Ta2Mo3 in I4/mmm by LDA -> mean density of states in a window of roughly ±0.2 eV centred on EF 0.493 states/eV per atom
Al₃Rh₄Sc in Pmmm, using the ScRh₄Ga₃ cell parameters by PBEsol -> mean density of states in a window of roughly ±0.2 eV centred on EF 0.287 states/eV per atom
GaMoAs in P4/nmm, using the TaGaAs cell parameters by r2SCAN+SOC -> mean density of states in a window of roughly ±0.2 eV centred on EF 0.136 states/eV per atom
TiTa7 in P4/mmm, +2% uniaxial strain along [001], other dimensions held by MS-PBEl -> mean density of states in a window of roughly ±0.2 eV centred on EF 1.569 states/eV per atom
NiSi, slab model of the (001) surface, with a thickness of about 8 Å by vdW-DF-cx -> mean density of states in a window of roughly ±0.2 eV centred on EF 0.455 states/eV per atom
CuZrHf₂N in P4/mmm, using the Hf₂ZrAgN cell parameters by HSE06 -> mean density of states in a window of roughly ±0.2 eV centred on EF 0.330 states/eV per atom
Sc3NiCu2 in Cmmm by vdW-DF3-opt2 -> mean density of states in a window of roughly ±0.2 eV centred on EF 0.705 states/eV per atom
GaBNP in P3m1 by MS2 -> mean density of states in a window of roughly ±0.2 eV centred on EF 0.113 states/eV per atom
RhRuP in F4̄3m by SOGGA -> mean density of states in a window of roughly ±0.2 eV centred on EF 0.958 states/eV per atom, average Fermi velocity 4.765 10⁵ m/s, G_Hill 82.67 GPa, Hill-averaged Young's modulus 225.2 GPa, elastic stiffness constant C11 514.0 GPa, elastic stiffness constant C12 150.6 GPa
AgIr₂Mg₆(112̄0) surface in P3̄m1, 4.5-Å-thick slab by HISS -> mean density of states in a window of roughly ±0.2 eV centred on EF 0.284 states/eV per atom
Ta₂Si in I4/mcm, uniaxial strain ε = +1.6% along [110] by vdW-DF3-opt1 -> mean density of states in a window of roughly ±0.2 eV centred on EF 0.580 states/eV per atom, elastic strain energy 3.523 meV/atom, applied uniaxial stress (σ > 0 for tension) 4.537 GPa
Ga₂Ti₆C in P4/mmm, uniaxial strain ε = +1% along [001] by PBEsol -> mean density of states in a window of roughly ±0.2 eV centred on EF 1.016 states/eV per atom, elastic strain energy 0.696 meV/atom, applied uniaxial stress (σ > 0 for tension) 1.465 GPa
FeW₃ in Cmmm by HSE06 -> mean density of states in a window of roughly ±0.2 eV centred on EF 0.397 states/eV per atom, spin polarisation near the Fermi level 36.30 %, largest local magnetic moment (spin contribution) 3.030 μ_B
NbRh2Zn in I4/mmm by r2SCAN -> mean density of states in a window of roughly ±0.2 eV centred on EF 0.351 states/eV per atom, average Fermi velocity 5.912 10⁵ m/s, isotropically averaged Drude plasma energy 4.839 eV, intraband plasma frequency ωp (E ∥ ab) 2.852 eV, intraband plasma energy for polarisation parallel to the c axis 7.348 eV, orientation-averaged ρλ product 13.48 10⁻¹⁶ Ω m²
Au₂SrTe₂ in I4/mmm by LDA -> mean density of states in a window of roughly ±0.2 eV centred on EF 0.163 states/eV per atom
ScSi in Pnma by WC -> mean density of states in a window of roughly ±0.2 eV centred on EF 0.514 states/eV per atom
Ag₃ZrSc₂ in P4/mmm, using the Sc₂ZrPd₃ cell parameters by HSEsol -> mean density of states in a window of roughly ±0.2 eV centred on EF 0.685 states/eV per atom
Nb₅CN₄ in P6̄m2 by vdW-DF-cx -> mean density of states in a window of roughly ±0.2 eV centred on EF 0.299 states/eV per atom
ZrZnGa2 in P4/mmm, at 1.5 GPa by WC -> mean density of states in a window of roughly ±0.2 eV centred on EF 0.246 states/eV per atom, average Fermi velocity 8.959 10⁵ m/s
1T-ZrTe₂, uniaxial strain ε = -0.8% along [11̄00] by r2SCAN+D3(BJ) -> mean density of states in a window of roughly ±0.2 eV centred on EF 0.234 states/eV per atom, average Fermi velocity 4.069 10⁵ m/s, elastic strain energy 0.439 meV/atom, applied uniaxial stress (σ > 0 for tension) -0.587 GPa
CoTa₂P in Amm2 by PBEsol -> mean density of states in a window of roughly ±0.2 eV centred on EF 0.904 states/eV per atom, average Fermi velocity 2.815 10⁵ m/s, G_Hill 86.52 GPa, Hill-averaged Young's modulus 232.9 GPa, isotropically averaged Drude plasma energy 4.142 eV, orientation-averaged ρλ product 9.384 10⁻¹⁶ Ω m²
C49 TiSi₂ in Cmcm, +2% (100) biaxial strain by LDA -> mean density of states in a window of roughly ±0.2 eV centred on EF 0.261 states/eV per atom, elastic strain energy 9.450 meV/atom, mean in-plane stress (negative in compression) 5.425 GPa
In₄SbSe₃ in I4/mmm, +1% (001) biaxial strain by rSCAN -> mean density of states in a window of roughly ±0.2 eV centred on EF 0.356 states/eV per atom
ZnPt₅(110) surface in P4/mmm, 9.7-Å-thick slab by r2SCAN+SOC (remark: doubtful) -> mean density of states in a window of roughly ±0.2 eV centred on EF 1.087 states/eV per atom
Ti2Cr in I4/mmm by BLYP -> mean density of states in a window of roughly ±0.2 eV centred on EF 1.798 states/eV per atom, average Fermi velocity 2.290 10⁵ m/s
Ag3Ge in P63/mmc by AM05 -> mean density of states in a window of roughly ±0.2 eV centred on EF 0.273 states/eV per atom
MoNb₂Ti in F4̄3m by MS0 -> mean density of states in a window of roughly ±0.2 eV centred on EF 1.483 states/eV per atom, average Fermi velocity 4.485 10⁵ m/s
HNiS2 in Pmn21 by rev-vdW-DF2 -> mean density of states in a window of roughly ±0.2 eV centred on EF 0.265 states/eV per atom
PtBaAs₂ in Cmcm by r2SCAN -> mean density of states in a window of roughly ±0.2 eV centred on EF 0.329 states/eV per atom
dhcp Cu by HSE06 -> mean density of states in a window of roughly ±0.2 eV centred on EF 0.233 states/eV per atom
Ni₅Pt in P6̄m2, using the CoNi₅ cell parameters by OFR2 -> mean density of states in a window of roughly ±0.2 eV centred on EF 1.792 states/eV per atom, spin polarisation near the Fermi level -81.07 %, largest local magnetic moment (spin contribution) 0.681 μ_B
Pt2Al in Fm-3m, on the lattice of Au2Al by r2SCAN -> mean density of states in a window of roughly ±0.2 eV centred on EF 0.314 states/eV per atom, average Fermi velocity 9.685 10⁵ m/s